{"formula": "K4Bi2O5", "sg": "P-1, triclinic", "xc": "r2SCAN meta-GGA", "elastic stiffness C44 [GPa]": 18.8, "elastic stiffness C55 [GPa]": 17.8, "elastic stiffness C66 [GPa]": 14.6, "elastic stiffness C14 [GPa]": -0.2, "elastic stiffness C15 [GPa]": 1.0, "elastic stiffness C16 [GPa]": 0.7}
{"formula": "Y2Be2FeSi2O10", "sg": "P2_1/c, monoclinic", "xc": "r2SCAN+U", "rms displacement u_rms of O along [100] at T = 298 K [Å]": 0.069, "rms displacement of O along the b axis at 298 K [Å]": 0.077, "rms vibrational amplitude of oxygen in the c direction at 298 K [Å]": 0.070}
{"formula": "FeIr2Pt", "sg": "P2/m, monoclinic", "case": "Mössbauer hyperfine parameters of 193Ir", "xc": "r2SCAN meta-GGA", "mean isomer shift δ with respect to metallic iridium [mm/s]": 0.12}
{"formula": "YHfIn", "sg": "P4/nmm, tetragonal", "xc": "r2SCAN meta-GGA", "worst-axis ρ0λ [×10⁻¹⁶ Ω m²]": 176}